DFT results

DFT (r2SCAN) run on CdCu2SSe3Si in Cm finished: cell volume V (Z = 2) = 344.2 Å³, volume per atom = 21.51 Å³
ADP (force field) run on Nb5Zr in P2/m finished: cell volume V (6 atoms) = 111.0 Å³
r2SCAN0+SOC run on Ga2AlB2N5 in R3m finished: cell volume V (hexagonal axes) = 264.9 Å³, number of formula units Z = 3
DFT (PBEsol) run on Ag4Li2O3 in P-3m1 finished: cell volume V = 112.5 Å³, number of atoms in the cell = 9